Q: What does r2SCAN give for AgMg$_2$GaSe$_2$S$_2$ [Pmn2$_1$]?
A: The unit-cell volume (Z = 2) is 380.4 Å³ and the volume per atom is 23.77 Å³.

Task: estimate the PBEsol result for intermetallic MnWSn [P6$_3$/mmc].
Answer: unit-cell volume 98.21 Å³ and number of atoms in the cell 6

Task: estimate the PBEsol result for niobium iron cobalt silicide (NbFeCoSi) [F$\bar{4}$3m].
Answer: unit-cell volume (16 atoms) 196.2 Å³

Q: What does AM05 give for antifluorite Li$_2$S [Fm$\bar{3}$m]?
A: The unit-cell volume is 183.7 Å³ and the number of atoms in the cell is 12.